crystal  symmetry  functional  remark  result
MgAl4  I4/m  r²SCAN+D4  -  volume of the conventional unit cell (10 atoms) 168.6 Å³; volume per atom 16.86 Å³
Co2RuSi2  I4/mmm  PBEsol  -  volume of the conventional unit cell (10 atoms) 120.0 Å³
B2 cobalt monosilicide  -  PBE  -  volume of the conventional unit cell 21.58 Å³; number of atoms in the cell 2
Nb3B2  P4/mbm  r2SCAN  -  volume of the conventional unit cell 126.9 Å³; number of formula units Z 2
Sc6MnRu5  Immm  r2SCAN  -  volume of the conventional unit cell 399.8 Å³; number of atoms in the cell 24; volume per atom 16.66 Å³
LiAgIn2Se4  I-4  PET-OMat-S (machine-learned potential)  -  volume of the conventional unit cell (Z = 2) 448.4 Å³; volume per atom 28.02 Å³
FeNi2O4  Fd-3m  PBE  doubtful  volume of the conventional unit cell 532.8 Å³; number of formula units Z 8
La2FeNiO6  R-3  PBEsol  -  volume of the conventional unit cell (hexagonal axes) 334.4 Å³; number of atoms in the cell 30
KB3P4  P-42_1m  r²SCAN+rVV10  -  volume of the conventional unit cell 248.3 Å³; number of formula units Z 2
Hf4PdPtNi2Si4  Pm  LAK  -  volume of the conventional unit cell 211.2 Å³; number of atoms in the cell 12
Ba3InHf2O9  P-3m1  r2SCAN  -  volume of the conventional unit cell 222.9 Å³; number of atoms in the cell 15
ordered Cd0.5Zn0.5S0.5Se0.5  P3m1  PBE  -  volume of the conventional unit cell (4 atoms) 98.93 Å³
Zn5S3Te2  C2  r2SCAN  -  volume of the conventional unit cell 456.5 Å³; number of formula units Z 2
ordered Ga2AlP0.5Sb0.5Bi2  P1  r2SCAN  -  volume of the conventional unit cell 351.0 Å³; number of atoms in the cell 12; volume per atom 29.25 Å³
CaZnAsN  P4/nmm  LDA  -  volume of the conventional unit cell 131.0 Å³; number of formula units Z 2
FeCoNi  P2/m  MACE-MPA-0 (machine-learned potential)  -  volume of the conventional unit cell (6 atoms) 68.12 Å³
Ac3N3Br  R-3  r²SCAN+rVV10  -  volume of the conventional unit cell (hexagonal axes, 42 atoms) 1108 Å³; volume per atom 26.37 Å³
Pd3Pt2Sb2  C2/m  r2SCAN  -  volume of the conventional unit cell (14 atoms) 247.8 Å³
PrMgGa  P-62m  r2SCAN  -  volume of the conventional unit cell 222.3 Å³; number of atoms in the cell 9
C14H18Cl2N6O6Pd  P-1  r²SCAN+rVV10  -  volume of the conventional unit cell 474.7 Å³; number of formula units Z 1
MgSb2O5  Cmcm  PBEsol  -  volume of the conventional unit cell (32 atoms) 448.5 Å³
C15 Laves phase CeIr2  -  HSEsol  -  volume of the conventional unit cell 434.2 Å³; number of atoms in the cell 24
wurtzite Si0.5Ge0.5  P6_3mc  PET-MAD-S 1.6 (machine-learned potential)  -  volume of the conventional unit cell (4 atoms) 85.63 Å³; volume per atom 21.41 Å³
yttrium monoselenide (YSe)  P6_3mc  r2SCAN  -  volume of the conventional unit cell 127.4 Å³; number of atoms in the cell 4